Ag₄TiTe₃S [Cm] by PBEsol → unit cell volume 469.6 Å³, number of formula units Z 2
SrLaCo [Cmcm] by r2SCAN → unit cell volume 410.3 Å³, number of atoms in the cell 12, volume per atom 34.19 Å³